At the DFT-r2SCAN level, Fe₁₂GaSi₃ in R3̄m, #166 shows a unit cell volume (hexagonal axes) of 546.2 Å³, a number of atoms in the cell of 48 and a volume per atom of 11.38 Å³. According to DFT (LDA), SiAsH in R3m, #160 has a unit cell volume (hexagonal axes) of 162.4 Å³, a number of formula units Z of 3 and a volume per atom of 18.05 Å³. At the SevenNet-l3i5 (machine-learned potential) level, Pb₂TaRuO₆ in R3̄, #148 shows a unit cell volume (hexagonal axes) of 395.2 Å³, a number of formula units Z of 3 and a volume per atom of 13.17 Å³. At the RPBE+D3 level, CuAu-ordered InGaSb₂ shows a unit cell volume of 130.2 Å³ and a number of formula units Z of 1. According to DFT-HSE06, Cd₁₆Ga₁₆O₁₅N₁₆Te in P1, #1 has a unit cell volume of 880.0 Å³ and a number of formula units Z of 1. At the r2SCANh level, NdTiTaO6 in C2 shows a unit cell volume of 457.2 Å³ and a number of formula units Z of 4. At the DFT-r2SCAN level, CaNi2P2 in P-3m1 shows a unit cell volume of 80.20 Å³ and a number of formula units Z of 1. At the DFT-r2SCAN level, LaZnSn in P6₃/mmc, #194 shows a unit cell volume (Z = 2) of 158.4 Å³ and a volume per atom of 26.40 Å³. According to DFT (LDA), Ca₂MgBiAs in Cmc2₁, #36 has a unit cell volume (20 atoms) of 525.2 Å³. At the PET-OMat-S (machine-learned potential) level, Sc3Ni2Ga in P4/mmm shows a unit cell volume (6 atoms) of 101.5 Å³. According to DFT-r2SCAN, PbSiO₃ in Pm3̄m, #221 has a unit cell volume (Z = 1) of 51.14 Å³ and a volume per atom of 10.23 Å³. According to DFT-PBEsol, MnPtNi in P3m1, #156 (remark: not the ground state) has a unit cell volume of 39.26 Å³ and a number of formula units Z of 1. According to r2SCAN+D4, W₃Te₂Br₂ in P1̄, #2 has a unit cell volume (Z = 2) of 357.0 Å³ and a volume per atom of 25.50 Å³. At the SevenNet-0 (machine-learned potential) level, Pb2RuSnO6 in I4/m shows a unit cell volume (20 atoms) of 267.3 Å³ and a volume per atom of 13.36 Å³. According to r2SCAN+U+rVV10, KBiNiBr6 in P312 has a unit cell volume of 296.3 Å³ and a number of formula units Z of 1. At the PET-OMat-S (machine-learned potential) level, Co₆Ga₄Sn₃Ge in C2, #5 shows a unit cell volume of 417.8 Å³, a number of formula units Z of 2 and a volume per atom of 14.92 Å³. At the DFT-r2SCAN level, TaW₇ in Cmmm, #65 shows a unit cell volume (Z = 2) of 257.8 Å³ and a volume per atom of 16.11 Å³. At the DFT-PBEsol level, ZrCr₅MoP₄ in Amm2, #38 shows a unit cell volume of 278.3 Å³, a number of atoms in the cell of 22 and a volume per atom of 12.65 Å³. According to r2SCAN+U+rVV10, CrMoF7 in P1 has a unit cell volume (Z = 8) of 945.4 Å³. According to DFT-PBEsol, CaCu₂AgZn₂ in P3̄m1, #164 has a unit cell volume of 100.9 Å³ and a number of formula units Z of 1. At the DFT-r2SCAN level, Ti₆MoCu in Pmmm, #47 shows a unit cell volume of 128.7 Å³ and a number of formula units Z of 1. According to DFT-PBEsol, Fr₂PIBr₄ in I4mm, #107 has a unit cell volume (Z = 2) of 643.6 Å³. According to DFT-r2SCAN, Cu₃Sn in Pm3̄m, #221 has a unit cell volume (Z = 1) of 56.12 Å³. According to DFT-PBEsol, NiWSi₄ in F222, #22 has a unit cell volume (24 atoms) of 313.7 Å³ and a volume per atom of 13.07 Å³. According to DFT-r2SCAN, K₃LiBe₂F₈ in P3̄m1, #164 has a unit cell volume of 178.8 Å³, a number of atoms in the cell of 14 and a volume per atom of 12.77 Å³. According to DFT-r2SCAN, MgTi₂Rh₃ in P4/mmm, #123 has a unit cell volume (Z = 1) of 88.92 Å³ and a volume per atom of 14.82 Å³. According to PBE+U, KCdMnF₆ in Imma, #74 has a unit cell volume (36 atoms) of 563.8 Å³ and a volume per atom of 15.66 Å³. According to DFT-r2SCAN, CaMg₂GaN₃ in P6₃mc, #186 has a unit cell volume of 176.4 Å³, a number of atoms in the cell of 14 and a volume per atom of 12.60 Å³. At the rVV10 level, C₈H₁₀Sb₂ in P2₁/c, #14 shows a unit cell volume (40 atoms) of 409.1 Å³. At the GFN1-xTB (tight binding) level, B₅PAs₃Sb in R3m, #160 shows a unit cell volume (hexagonal axes) of 404.9 Å³, a number of formula units Z of 3 and a volume per atom of 13.50 Å³. At the r2SCAN+rVV10 level, Bi₂CuO₄ in P4/ncc, #130 shows a unit cell volume (Z = 4) of 412.4 Å³ and a volume per atom of 14.73 Å³. According to r2SCAN+U, almandine garnet Fe₃Al₂Si₃O₁₂ has a unit cell volume (160 atoms) of 1534 Å³ and a volume per atom of 9.590 Å³.